compound; space group; theory; result
La2ZnSi; Fm-3m; r2SCAN; "number of 5d electrons per lanthanum atom in filled states 2.4; mean energy of the filled lanthanum 5d states measured from the Fermi level -2.00 eV; number of 4f electrons per lanthanum atom in filled states 0.2; mean energy of the filled lanthanum 4f states measured from the Fermi level -1.24 eV; number of 3d electrons per zinc atom in filled states 9.9; mean energy of the filled zinc 3d states measured from the Fermi level -7.48 eV"
Sn4AuAs3; R3m, No. 160; r2SCAN+rVV10; "number of 5d electrons per gold atom in filled states 9.6; mean energy of the filled gold 5d states measured from the Fermi level -5.04 eV; number of 5s electrons per tin atom in filled states 1.6; mean energy of the filled tin 5s states measured from the Fermi level -7.33 eV; number of 5p electrons per tin atom in filled states 2.3; mean energy of the filled tin 5p states measured from the Fermi level -3.73 eV"
In2Au3Ag4; P-1, No. 2; r2SCAN; "number of 4d electrons per silver atom in filled states 9.8; mean energy of the filled silver 4d states measured from the Fermi level -4.99 eV; number of 5d electrons per gold atom in filled states 9.7; mean energy of the filled gold 5d states measured from the Fermi level -4.70 eV; number of 5s electrons per indium atom in filled states 1.3; mean energy of the filled indium 5s states measured from the Fermi level -6.08 eV"
C4H7N2O3PZn; P212121, No. 19; r2SCAN+rVV10; "number of 3d electrons per zinc atom in filled states 9.9; occupied Zn 3d band center relative to the valence band maximum -3.99 eV; number of 2p electrons per carbon atom in filled states 2.8; occupied C 2p band center relative to the valence band maximum -4.77 eV; number of 3p electrons per phosphorus atom in filled states 1.4; occupied P 3p band center relative to the valence band maximum -5.19 eV"